Simulation summary

- thulium sesquioxide (Tm$_2$O$_3$) [C2/m]: DFT (r2SCAN) second-order elastic constant C$_{46}$ 9.4 GPa
- Ca$_2$CuGe [P2$_1$/m]: DFT (r2SCAN) second-order elastic constant C$_{46}$ 0.4 GPa
- AsP [P2/m]: r2SCAN+rVV10 second-order elastic constant C$_{44}$ 8.7 GPa, second-order elastic constant C$_{55}$ 6.4 GPa, second-order elastic constant C$_{66}$ 49.5 GPa, second-order elastic constant C$_{15}$ 1.7 GPa, second-order elastic constant C$_{25}$ 3.9 GPa, second-order elastic constant C$_{35}$ -2.7 GPa
- Ba$_2$AlS$_4$ [P2$_1$/m]: r2SCAN+rVV10 second-order elastic constant C$_{44}$ 23.7 GPa, second-order elastic constant C$_{55}$ 25.1 GPa, second-order elastic constant C$_{66}$ 22.8 GPa, second-order elastic constant C$_{15}$ -18.0 GPa, second-order elastic constant C$_{25}$ 0.6 GPa, second-order elastic constant C$_{35}$ -2.7 GPa
- Ga$_2$AlTe$_3$ [C2/m]: r2SCAN+rVV10 second-order elastic constant C$_{44}$ 12.8 GPa, second-order elastic constant C$_{55}$ 10.7 GPa, second-order elastic constant C$_{66}$ 16.7 GPa, second-order elastic constant C$_{15}$ 4.7 GPa, second-order elastic constant C$_{25}$ 5.2 GPa, second-order elastic constant C$_{35}$ 9.6 GPa
- Y$_3$AsSe$_2$ [Immm]: DFT (r2SCAN) second-order elastic constant C$_{44}$ 32.5 GPa, second-order elastic constant C$_{55}$ 83.1 GPa, second-order elastic constant C$_{66}$ 32.8 GPa
- Sr2Zn(BO3)2 [C2/m]: DFT (r2SCAN) second-order elastic constant C$_{11}$ 184 GPa, second-order elastic constant C$_{12}$ 87.4 GPa, second-order elastic constant C$_{13}$ 50.1 GPa, second-order elastic constant C$_{22}$ 297 GPa, second-order elastic constant C$_{23}$ 58.1 GPa, second-order elastic constant C$_{33}$ 150 GPa
- BaGa$_2$SnS$_6$ [C2/c]: r2SCAN+rVV10 second-order elastic constant C$_{46}$ 10.4 GPa
- CaLaMnCrO$_6$ [Pc]: r2SCAN+U and HSE06 second-order elastic constant C$_{11}$ 332 GPa, second-order elastic constant C$_{12}$ 134 GPa, second-order elastic constant C$_{13}$ 132 GPa, second-order elastic constant C$_{22}$ 312 GPa, second-order elastic constant C$_{23}$ 107 GPa, second-order elastic constant C$_{33}$ 340 GPa
- Ti3TaNb [C2/m]: DFT (r2SCAN) second-order elastic constant C$_{11}$ 167 GPa, second-order elastic constant C$_{12}$ 100 GPa, second-order elastic constant C$_{13}$ 117 GPa, second-order elastic constant C$_{22}$ 165 GPa, second-order elastic constant C$_{23}$ 121 GPa, second-order elastic constant C$_{33}$ 177 GPa
- β-dimagnesium diphosphate: DFT (r2SCAN) second-order elastic constant C$_{44}$ 110 GPa, second-order elastic constant C$_{55}$ 76.0 GPa, second-order elastic constant C$_{66}$ 40.5 GPa, second-order elastic constant C$_{15}$ 14.5 GPa, second-order elastic constant C$_{25}$ 13.2 GPa, second-order elastic constant C$_{35}$ 12.2 GPa
- Ca$_2$TiIr$_4$Si$_3$ [P$\bar{4}$m2]: DFT (r2SCAN) second-order elastic constant C$_{11}$ 235 GPa, second-order elastic constant C$_{12}$ 131 GPa, second-order elastic constant C$_{13}$ 117 GPa, second-order elastic constant C$_{33}$ 236 GPa, second-order elastic constant C$_{44}$ 60.7 GPa, second-order elastic constant C$_{66}$ 103 GPa